r²SCAN gives Mg$_{2}$Hg$_{2}$S$_{3}$Se [R-3m] a cell volume V (hexagonal axes) of 482.2 Å³ and a number of atoms in the cell of 24.
r2SCAN+rVV10 gives Cs$_{2}$Cu$_{2}$TiSe$_{4}$ [P4$_{2}$/mcm] a cell volume V (18 atoms) of 483.1 Å³.
r²SCAN gives Pb$_{8}$Cr$_{7}$SiO$_{32}$ [P1] a unit-cell volume (48 atoms) of 705.1 Å³.
r²SCAN predicts that Sr$_{2}$WO$_{4}$S [P2/c] has a unit cell volume (Z = 10) of 1554 Å³ and a volume per atom of 19.43 Å³.
r²SCAN gives Ba$_{2}$Au [P-3m1] a unit cell volume (Z = 1) of 151.4 Å³ and a volume per atom of 50.48 Å³.
r²SCAN predicts that BaMnSc$_{2}$S$_{5}$ [Pnnm] has a unit cell volume (36 atoms) of 806.8 Å³.
HSE predicts that stannite-type Cu$_{2}$ZnSiTe$_{4}$ has a volume of the conventional unit cell of 430.7 Å³ and a number of formula units Z of 2.
TPSS predicts that Rh$_{3}$Cu [P4/mmm] has a unit cell volume of 53.10 Å³ and a number of formula units Z of 1.
PBE+D2 gives BP [Fmm2] a conventional cell volume of 125.1 Å³ and a number of atoms in the cell of 8.
HSE predicts that Sr$_{3}$Ca$_{3}$Pt$_{3}$Ag$_{2}$Au [C2] has a unit cell volume of 643.6 Å³ and a number of atoms in the cell of 24.
MACE-MPA-0 (machine-learned potential) predicts that PbZrPI [R3m] (remark: doubtful: it relaxed to a cell whose proportions differ from the given one's by over 8%) has a conventional cell volume (hexagonal axes, Z = 3) of 385.6 Å³.
GGA-PBEsol gives chalcopyrite MgSiP$_{2}$ [I-42d] a volume of the conventional unit cell of 331.4 Å³, a number of atoms in the cell of 16 and a volume per atom of 20.71 Å³.